HSE06 + spin-orbit coupling gives an Al0.75Ga0.25As0.4375P0.5625/InGaP (In fraction 0.25) heterostructure, pseudomorphic on GaAs(110) a band offset CBM(In0.25Ga0.75P) − CBM(Al0.75Ga0.25As0.4375P0.5625) of 0.112 eV, a band offset VBM(Al0.75Ga0.25As0.4375P0.5625) − VBM(In0.25Ga0.75P) of -0.195 eV, a calculated energy gap of Al0.75Ga0.25As0.4375P0.5625 of 1.982 eV and a calculated energy gap of In0.25Ga0.75P of 1.899 eV. HSE06 + spin-orbit coupling gives Al0.0625Ga0.9375N/In0.375Al0.5Ga0.125N on GaN(0001) a band offset CBM(In0.375Al0.5Ga0.125N) − CBM(Al0.0625Ga0.9375N) of -0.580 eV, a calculated energy gap of Al0.0625Ga0.9375N of 3.346 eV and a calculated energy gap of In0.375Al0.5Ga0.125N of 2.466 eV. HSE06 + spin-orbit coupling predicts that a Ge/Al0.5Ga0.5As0.5P0.5 heterostructure, pseudomorphic on GaAs(110) (remark: this method failed a lab check: barrier for electrons) has a band offset CBM(Al0.5Ga0.5As0.5P0.5) − CBM(Ge) of 0.204 eV. HSE06 + spin-orbit coupling predicts that In0.4375Al0.5625As0.375Sb0.625/GaAs0.3125Sb0.6875 on GaSb(110) has a band offset CBM(GaAs0.3125Sb0.6875) − CBM(In0.4375Al0.5625As0.375Sb0.625) of -0.571 eV, a band offset VBM(In0.4375Al0.5625As0.375Sb0.625) − VBM(GaAs0.3125Sb0.6875) of -0.332 eV, a calculated energy gap of In0.4375Al0.5625As0.375Sb0.625 of 1.083 eV and a calculated energy gap of GaAs0.3125Sb0.6875 of 0.179 eV. HSE06 + spin-orbit coupling gives an InPSb (Sb fraction 0.125)/HgZnSe (Hg fraction 0.375) heterostructure, pseudomorphic on InP(110) (remark: this method failed a lab check: barrier for electrons) a band offset CBM(Hg0.375Zn0.625Se) − CBM(InP0.875Sb0.125) of -0.326 eV. HSE06 + spin-orbit coupling gives an Al0.1875Ga0.8125As0.25Sb0.75/InGaAs (In fraction 0.75) heterostructure, pseudomorphic on InP(001) a band offset CBM(In0.75Ga0.25As) − CBM(Al0.1875Ga0.8125As0.25Sb0.75) of -0.940 eV, a band offset VBM(Al0.1875Ga0.8125As0.25Sb0.75) − VBM(In0.75Ga0.25As) of 0.484 eV, a calculated energy gap of Al0.1875Ga0.8125As0.25Sb0.75 of 0.905 eV and a calculated energy gap of In0.75Ga0.25As of 0.448 eV. HSE06 + spin-orbit coupling gives Al0.125Ga0.875N/In0.125Al0.875N on GaN(0001) a band offset CBM(In0.125Al0.875N) − CBM(Al0.125Ga0.875N) of 0.496 eV, a calculated energy gap of Al0.125Ga0.875N of 3.466 eV and a calculated energy gap of In0.125Al0.875N of 4.338 eV. HSE06 + spin-orbit coupling gives an InGaP (In fraction 0.4375)/ZnSeTe (Te fraction 0.3125) heterostructure, pseudomorphic on GaAs(110) (remark: this method failed a lab check: barrier for electrons) a band offset CBM(ZnSe0.6875Te0.3125) − CBM(In0.4375Ga0.5625P) of 0.112 eV. HSE06 + spin-orbit coupling predicts that a CdSSe (Se fraction 0.0625)/HgCdS (Hg fraction 0.625) heterostructure, pseudomorphic on InP(001) has a band offset CBM(Hg0.625Cd0.375S) − CBM(CdS0.9375Se0.0625) of -0.726 eV, a band offset VBM(CdS0.9375Se0.0625) − VBM(Hg0.625Cd0.375S) of -0.381 eV, a calculated energy gap of CdS0.9375Se0.0625 of 2.033 eV and a calculated energy gap of Hg0.625Cd0.375S of 0.926 eV. HSE06 + spin-orbit coupling gives an InAlAs (In fraction 0.375)/GaAsSb (Sb fraction 0.375) heterostructure, pseudomorphic on InP(001) a band offset CBM(GaAs0.625Sb0.375) − CBM(In0.375Al0.625As) of -0.302 eV, a band offset VBM(In0.375Al0.625As) − VBM(GaAs0.625Sb0.375) of -0.672 eV, a calculated energy gap of In0.375Al0.625As of 1.611 eV and a calculated energy gap of GaAs0.625Sb0.375 of 0.637 eV. a dielectric-dependent hybrid + spin-orbit coupling gives a β-Al1.25In0.25Ga0.5O3/β-(Al0.25Ga0.75)2O3 heterostructure, pseudomorphic on β-Al1.5Ga0.5O3(−201) a band offset CBM(β-(Al0.25Ga0.75)2O3) − CBM(β-Al1.25In0.25Ga0.5O3) of -0.339 eV, a calculated energy gap of β-Al1.25In0.25Ga0.5O3 of 6.08 eV and a calculated energy gap of β-(Al0.25Ga0.75)2O3 of 5.75 eV. a dielectric-dependent hybrid + spin-orbit coupling predicts that LaAlO3/YGaO3 on YGaO3(001) (remark: this method failed a lab check: barrier for electrons) has a band offset CBM(YGaO3) − CBM(LaAlO3) of 0.614 eV. HSE06 + spin-orbit coupling predicts that Cd0.125Mg0.875Te/CdTe on CdTe(001) has a band offset CBM(CdTe) − CBM(Cd0.125Mg0.875Te) of -0.810 eV, a band offset VBM(Cd0.125Mg0.875Te) − VBM(CdTe) of -0.563 eV, a calculated energy gap of Cd0.125Mg0.875Te of 2.640 eV and a calculated energy gap of CdTe of 1.266 eV. a dielectric-dependent hybrid + spin-orbit coupling gives a β-(Al0.75Ga0.25)2O3/β-Al1.25In0.25Ga0.5O3 heterostructure, pseudomorphic on β-Al1.25In0.25Ga0.5O3(001) a band offset CBM(β-Al1.25In0.25Ga0.5O3) − CBM(β-(Al0.75Ga0.25)2O3) of -0.621 eV, a calculated energy gap of β-(Al0.75Ga0.25)2O3 of 6.751 eV and a calculated energy gap of β-Al1.25In0.25Ga0.5O3 of 5.997 eV. a dielectric-dependent hybrid + spin-orbit coupling predicts that a β-Al0.75In0.25GaO3/β-Al1.5In0.25Ga0.25O3 heterostructure, pseudomorphic on β-Ga2O3(010) has a band offset CBM(β-Al1.5In0.25Ga0.25O3) − CBM(β-Al0.75In0.25GaO3) of 0.465 eV, a calculated energy gap of β-Al0.75In0.25GaO3 of 5.541 eV and a calculated energy gap of β-Al1.5In0.25Ga0.25O3 of 6.176 eV. HSE06 + spin-orbit coupling gives a ZnTe/CdS heterostructure, pseudomorphic on ZnTe(001) a band offset CBM(CdS) − CBM(ZnTe) of -1.22 eV, a band offset VBM(ZnTe) − VBM(CdS) of 1.14 eV, a calculated energy gap of ZnTe of 1.99 eV and a calculated energy gap of CdS of 1.91 eV.